First-principles data

| Formula | Symmetry | System | Method | Remark | Result |
|---|---|---|---|---|---|
| Ba2MnZrO6 | Fm-3m | - | r2SCAN+U | - | C_V,m at 50 K 30 J/(mol K); C_V,m at 100 K 86 J/(mol K); C_V,m at 200 K 165 J/(mol K); C_V,m at 298 K 202 J/(mol K); C_V,m at 600 K 235 J/(mol K); C_V,m at 1000 K 244 J/(mol K) |
| Ni2Al3 crystal | - | - | r2SCAN | - | volume change vs. the unreacted elements -1.73 %; energy of formation ΔE_f -309.5 kJ/mol; reaction energy for formation from competing phases -12.5 kJ/mol; Young's modulus 244 GPa; modulus of hydrostatic compression 145 GPa; rigidity modulus 100 GPa |
| HfPd8 | I4/mmm | - | r2SCAN | - | energy above hull (E_hull) 0.0 meV atom⁻¹; atomization energy per atom 4.80 eV per atom; density of states at the Fermi energy 0.82 per eV per atom; band-structure Sommerfeld coefficient γ_band 17.37 mJ/(mol K²); density 12.4 g/cm^3; ΔH_f (incl. SOC) -0.452 eV per atom |
| amorphous Hf51La37Zr12 oxynitride with 46% N | - | - | r2SCAN+rVV10 | a learned potential made the glass | vibrational entropy at 300 K 2.78 k_B per atom; zero point energy E_ZP 60.4 meV atom⁻¹ |
| MgSc2HfO6 | R-3 | - | r2SCAN | - | lowest optical phonon frequency at Γ (imaginary shown as negative) 138.2 cm^-1; average linear CTE at 300 K 6.204 ×10⁻⁶ K⁻¹; mean Gruneisen parameter ⟨γ⟩ (300 K) 0.818; constant-pressure heat capacity at 300 K 189.2 J/(mol K); S at 298.15 K 165.8 J/(mol K) |
| CoNiInSb | P21 | - | PBEsol+DMFT | - | electronic heat capacity coefficient 8.980 mJ/(mol K²) |
| NiPd6Zn2 | P42/mnm | - | r2SCAN | - | energy above hull (E_hull) 13 meV atom⁻¹; atomization energy per atom 3.89 eV per atom; density of states at the Fermi energy 0.39 per eV per atom; band-structure Sommerfeld coefficient γ_band 8.28 mJ/(mol K²); density 10.81 g/cm^3 |
| BiSn4Te5 | I4/m | - | r2SCAN+rVV10 | - | energy above hull (E_hull) 52 meV atom⁻¹; atomization energy per atom 3.11 eV per atom; density of states at the Fermi energy 0.47 per eV per atom; band-structure Sommerfeld coefficient γ_band 11.1 mJ/(mol K²); density 6.87 g/cm^3; ΔH_f (incl. SOC) -0.224 eV per atom |
| Heusler ZrPd2Al | Fm-3m | +1% biaxial strain in the (001) plane | PBEsol+DMFT | - | electronic heat capacity coefficient 6.264 mJ/(mol K²) |
| B11 TiAu | - | - | PBEsol+DMFT | - | electronic heat capacity coefficient 2.904 mJ/(mol K²) |
| Sc3Ru3Ge2Si | P-62m | (10-10) surface, 6.0 Å film | PBEsol+DMFT | - | electronic heat capacity coefficient 18.153 mJ/(mol K²) |
| NiAs-type IrSn | P63/mmc | - | r2SCAN | - | S at 298.15 K 79.44 J/(mol K) |
| BaSrBi4 | Pm | - | r2SCAN+rVV10 | - | energy above hull (E_hull) 3 meV atom⁻¹; atomization energy per atom 3.16 eV per atom; density of states at the Fermi energy 0.17 per eV per atom; band-structure Sommerfeld coefficient γ_band 2.46 mJ/(mol K²); density 8.23 g/cm^3; ΔH_f (incl. SOC) -0.769 eV per atom |
| ScRhNi2 | P4/mmm | - | PBEsol+DMFT | - | electronic heat capacity coefficient 23.600 mJ/(mol K²) |
| Ca2HfPt4Ge3 | P-4m2 | - | r2SCAN | - | energy above hull (E_hull) 80 meV atom⁻¹; atomization energy per atom 5.41 eV per atom; density of states at the Fermi energy 0.54 per eV per atom; band-structure Sommerfeld coefficient γ_band 12.8 mJ/(mol K²); density 10.9 g/cm^3; ΔH_f (incl. SOC) -0.901 eV per atom |
| Sr2MgMoO6 | P21/c | - | r2SCAN | - | C_V,m at 50 K 36 J/(mol K); C_V,m at 100 K 90 J/(mol K); C_V,m at 200 K 160 J/(mol K); C_V,m at 298 K 196 J/(mol K); C_V,m at 600 K 233 J/(mol K); C_V,m at 1000 K 243 J/(mol K) |